First-principles data

At the r²SCAN+DMFT at 600 K with a fixed double counting, paramagnetic level, ScTiMn<sub>2</sub>Ge<sub>2</sub> (P-62m) (double counting: fixed, bands: r2scan, kelvin: 600) shows a paramagnet's gap by DMFT of 0.0 eV, a lasting local moment by DMFT of 2.11 μB and an instantaneous local moment by DMFT of 2.77 μB.
According to PBEsol+DMFT at 600 K with a fixed double counting, paramagnetic, Fe<sub>4</sub>CoNiPd<sub>2</sub>Al<sub>8</sub> (I4/mmm) (double counting: fixed, bands: pbesol, kelvin: 600) has a paramagnet's gap by DMFT of 0.0 eV, a mass enhancement by DMFT of 2.10, an electronic heat capacity coefficient γ by DMFT, per formula unit of 44.4 mJ/(mol K²), a paramagnet's largest lasting local moment along one axis by DMFT of 0.97 μB and a largest instantaneous local moment along one axis by DMFT of 1.88 μB.
According to r²SCAN+DMFT at 600 K with a fixed double counting, paramagnetic, CrMnSi<sub>2</sub> (P2<sub>1</sub>) has a paramagnet's gap by DMFT of 0.0 eV, a largest instantaneous local moment along one axis by DMFT of 2.00 μB and a paramagnet's largest lasting local moment along one axis by DMFT of 0.64 μB.
At the r²SCAN+DMFT at 600 K with a fixed double counting, paramagnetic level, V<sub>2</sub>Mo<sub>3</sub>N<sub>6</sub> (P6<sub>3</sub>/mcm) (double counting: fixed, bands: r2scan, kelvin: 600) shows a paramagnet's gap by DMFT of 0.0 eV.
According to PBEsol+DMFT at 600 K with a fixed double counting, paramagnetic, Ca<sub>4</sub>Y<sub>2</sub>Mn<sub>3</sub>Al<sub>9</sub> (P-3m1) (double counting: fixed, bands: pbesol, kelvin: 600) has a paramagnet's gap by DMFT of 0.0 eV, a paramagnet's largest lasting local moment along one axis by DMFT of 3.55 μB and a largest instantaneous local moment along one axis by DMFT of 3.68 μB.
At the r²SCAN+DMFT at 600 K with a fixed double counting, paramagnetic level, HfMnAl (Amm2) shows a paramagnet's gap by DMFT of 0.0 eV, a largest instantaneous local moment along one axis by DMFT of 2.42 μB and a paramagnet's largest lasting local moment along one axis by DMFT of 1.46 μB.
According to r²SCAN+DMFT at 600 K with a fixed double counting, paramagnetic, Co<sub>2</sub>NiAs (Cmcm) (double counting: fixed, bands: r2scan, kelvin: 600) has a paramagnet's gap by DMFT of 0.0 eV, a paramagnet's largest lasting local moment along one axis by DMFT of 0.47 μB and a largest instantaneous local moment along one axis by DMFT of 1.51 μB.
According to r²SCAN+DMFT at 600 K with a fixed double counting, paramagnetic, LuFeC<sub>2</sub> (Amm2) (double counting: fixed, bands: r2scan, kelvin: 600) has a paramagnet's gap by DMFT of 0.0 eV, a mass enhancement by DMFT of 1.48, an electronic heat capacity coefficient γ by DMFT, per formula unit of 11.9 mJ/(mol K²), a paramagnet's largest lasting local moment along one axis by DMFT of 0.44 μB and a largest instantaneous local moment along one axis by DMFT of 1.75 μB.